First-principles data

Calculations on Ba4Cu3O8Tl [P4/mnc, No. 128] with DFT (r2SCAN) yield a volume of the conventional unit cell (32 atoms) of 533.1 Å³.

With DFT-LDA, we obtain for carbon tetrafluoride (CF4) [C2/c, No. 15] a volume of the conventional unit cell of 204.1 Å³ and a number of atoms in the cell of 20.

With DFT (r2SCAN), we obtain for Na3B5O8S [P21/c] a volume of the conventional unit cell (68 atoms) of 779.3 Å³.

With PBE+D3(BJ), we obtain for HfSSe [P2/m, No. 10] a volume of the conventional unit cell (Z = 2) of 138.2 Å³ and a volume per atom of 23.04 Å³.

With r2SCAN-L, we obtain for Ni2AgGa2 [P-3m1] a volume of the conventional unit cell of 73.89 Å³ and a number of atoms in the cell of 5.

Calculations on ordered In0.75Al0.25N [Pmc2_1, No. 26] with MACE-MPA-0 (machine-learned potential) yield a volume of the conventional unit cell of 232.8 Å³ and a number of atoms in the cell of 16.

Calculations on Ti2Zn2N [P-3m1] with DFT (r2SCAN) yield a volume of the conventional unit cell (5 atoms) of 66.60 Å³ and a volume per atom of 13.32 Å³.

With DFT (r2SCAN), we obtain for CaGa2 [P6_3/mmc, No. 194] a volume of the conventional unit cell of 126.1 Å³ and a number of formula units Z of 2.

Calculations on Cd2FeO6P [Cmc2_1, No. 36] with PBE+U yield a volume of the conventional unit cell (Z = 4) of 519.2 Å³.

With hybrid DFT (HSE06), we obtain for C2Mo2NNb [Amm2, No. 38] a volume of the conventional unit cell of 124.0 Å³ and a number of atoms in the cell of 12.

Calculations on AlGa2PSb2 [P3m1, No. 156] with PET-OMat-S (machine-learned potential) yield a volume of the conventional unit cell (Z = 1) of 160.1 Å³ and a volume per atom of 26.69 Å³.

With DFT (PBEsol), we obtain for IrNi5 [P-62m, No. 189] a volume of the conventional unit cell of 66.75 Å³ and a number of atoms in the cell of 6.

Calculations on WCo7 [P-6m2] with DFT (r2SCAN) yield a volume of the conventional unit cell of 88.64 Å³ and a number of formula units Z of 1.

Calculations on zinc hexafluorostannate (ZnSnF6) [P312, No. 149] with PBEsol+D3(BJ) yield a volume of the conventional unit cell of 99.66 Å³ and a number of formula units Z of 1.

Calculations on HfSiV [Pnma, No. 62] with DFT (PBEsol) yield a volume of the conventional unit cell (Z = 4) of 186.5 Å³.

With DFT (PBE), we obtain for YScSeS [R3m] a volume of the conventional unit cell (hexagonal axes, Z = 3) of 250.7 Å³ and a volume per atom of 20.89 Å³.